Simulation summary

We ran DFT (r2SCAN) on a neutral Ti vacancy (site 2 of 2) in Ta2Ti3C5 (R-3m) (40-atom cell) and found that its mean outward displacement of first-shell atoms from the defect site is 0.066 Å and its largest displacement of a host atom is 0.074 Å.
When the neutral point defect Mo_P in MoP (P6_3/mmc, No. 194) (under +1% of biaxial strain in the (0001) plane, 36-atom cell) is calculated with DFT-PBEsol, the mean outward displacement of first-shell atoms from the defect site is 0.156 Å and the largest displacement of a host atom is 0.314 Å.
We ran DFT (r2SCAN) on the neutral point defect V_Mn in MnFe5Co2 (I4/mmm, No. 139) (32-atom cell) and found that its mean outward displacement of first-shell atoms from the defect site is -0.125 Å and its largest displacement of a host atom is 0.125 Å.
We ran DFT (r2SCAN) on the neutral point defect Ti_Sn in Ti2CuSn (P4/mmm, No. 123) (32-atom cell) and found that its mean outward displacement of first-shell atoms from the defect site is -0.049 Å and its largest displacement of a host atom is 0.052 Å.